monoclinic AgKCs₂ (space group P2₁/m, no. 11); r²SCAN; cell volume V (8 atoms) 550.7 Å³
rhombohedral InV₂N (space group R3m, no. 160); r²SCAN; cell volume V (hexagonal axes) 155.8 Å³; number of atoms in the cell 12
orthorhombic La₂NI₂F (space group Ibam, no. 72); r2SCAN+rVV10; cell volume V 642.5 Å³; number of atoms in the cell 24
tetragonal InRh₅Ca₂Si₂ (space group P4/mbm, no. 127); r²SCAN; cell volume V 330.8 Å³; number of formula units Z 2
tetragonal Cu₄NiRh (space group P4/mmm, no. 123); r²SCAN; cell volume V (Z = 1) 70.54 Å³
BaSrSn4As4 (space group P2/m); r2SCAN+rVV10+SOC; cell volume V 283.3 Å³; number of formula units Z 1
orthorhombic IrTi₂Si₂ (space group Immm, no. 71); vdW-DF2; cell volume V (10 atoms) 157.3 Å³; volume per atom 15.73 Å³
CoCuSi2As2 (space group R3m); GGA-PBEsol; cell volume V (hexagonal axes) 271.7 Å³; number of atoms in the cell 18
rhombohedral NbTaLi₂O₆ (space group R-3, no. 148); SevenNet-l3i5 (machine-learned potential); cell volume V (hexagonal axes) 331.0 Å³; number of atoms in the cell 30; volume per atom 11.03 Å³
SnZrS3Te (space group P3m1); DFT-LDA; cell volume V 139.7 Å³; number of formula units Z 1
triclinic Sn₂TlCsTe₆ (space group P1, no. 1); r²SCAN; cell volume V 445.7 Å³; number of atoms in the cell 10
CaAl2Si2-type Mg₂BaAs₂; PET-OMat-S+D3(BJ) (machine-learned potential); cell volume V 132.5 Å³; number of atoms in the cell 5; volume per atom 26.50 Å³